DFT results

Formula  Space group  Functional  Result
cubic SnTe  -  rev-vdW-DF2  conventional cell volume 258.4 Å³; number of atoms in the cell 8
tetragonal HfMnCo2  P4/mmm, tetragonal  DFT-r2SCAN  conventional cell volume 55.04 Å³; number of formula units Z 1
cubic TiNi4Cu  F-43m, cubic  DFT-r2SCAN  conventional cell volume (Z = 4) 278.1 Å³
orthorhombic Sr3Ga2SnSi  Imm2, orthorhombic  r2SCAN+SOC  conventional cell volume (14 atoms) 405.2 Å³; volume per atom 28.94 Å³
rhombohedral Lu4Al3GaO12  R3, rhombohedral  DFT-PBE  conventional cell volume (hexagonal axes) 678.7 Å³; number of formula units Z 3
trigonal CdHg2ZnS4  P3m1, trigonal  PET-OMAD-S (machine-learned potential)  conventional cell volume (8 atoms) 188.6 Å³; volume per atom 23.58 Å³
hexagonal NaInTeSe  P63/mmc, hexagonal  DFT-r2SCAN  conventional cell volume 437.9 Å³; number of atoms in the cell 16; volume per atom 27.37 Å³
Ag7In  Fm-3m  mBEEF  conventional cell volume 572.8 Å³; number of formula units Z 4; volume per atom 17.90 Å³
orthorhombic ReCrB2  Amm2, orthorhombic  DFT-r2SCAN  conventional cell volume (8 atoms) 72.90 Å³
monoclinic SnSiGe4N8  Pm, monoclinic  DFT-PBEsol  conventional cell volume 176.1 Å³; number of atoms in the cell 14
C15 NbCo2  Fd-3m, cubic  r2SCAN+rVV10  conventional cell volume (24 atoms) 308.6 Å³
famatinite-type In0.75Ga0.25As  -  DFT-PBEsol  conventional cell volume 428.0 Å³; number of atoms in the cell 16